crystal	space group	method	result
HfFeIrTl	#216	LDA	volume of the conventional unit cell (Z = 4) 251.5 Å³
VW3O8	#71	PBEsol	volume of the conventional unit cell 258.0 Å³; number of formula units Z 2
Nd5Sb3	#193	PBE	volume of the conventional unit cell 492.8 Å³; number of formula units Z 2
AlAgCu2	#10	PBE	volume of the conventional unit cell (Z = 1) 57.08 Å³
PbCu2MnCl8	P-1	r2SCAN+U+rVV10	volume of the conventional unit cell 287.2 Å³; number of formula units Z 1
Ga4SbAs3	#215	PET-OMat-S (machine-learned potential)	volume of the conventional unit cell 202.8 Å³; number of formula units Z 1
SrRu2Ge2	#139	HSE06	volume of the conventional unit cell 192.1 Å³; number of atoms in the cell 10
β-K3AlF6	I4/m	r2SCAN+D4	volume of the conventional unit cell 1495 Å³; number of formula units Z 10
Ni5Cu	P4/mmm	EAM (force field)	volume of the conventional unit cell (Z = 1) 66.27 Å³; volume per atom 11.04 Å³
LiAsTeO6	P-31c	r2SCAN+rVV10	volume of the conventional unit cell (Z = 2) 196.6 Å³
KCeNiS3	Cmcm	r2SCAN	volume of the conventional unit cell (24 atoms) 580.6 Å³; volume per atom 24.19 Å³
NiAlP	F-43m	LDA	volume of the conventional unit cell (Z = 4) 156.4 Å³
TiSnO4	I-4m2	PBEsol	volume of the conventional unit cell (Z = 2) 151.8 Å³
Na2BeSe2	#72	r2SCAN	volume of the conventional unit cell (20 atoms) 421.2 Å³
BeMoN2	#160	r2SCAN	volume of the conventional unit cell (hexagonal axes, Z = 3) 105.5 Å³; volume per atom 8.790 Å³
LaGeNO2	#74	PBEsol	volume of the conventional unit cell 229.8 Å³; number of formula units Z 4